orthorhombic intermetallic MnCoPt₂Ni₄ (No. 25) by GGA-PBE => unit cell volume 100.2 Å³, number of atoms in the cell 8
rhombohedral NaVF₆ (sodium vanadium fluoride) (No. 148) by r²SCAN => unit cell volume (hexagonal axes, 24 atoms) 295.7 Å³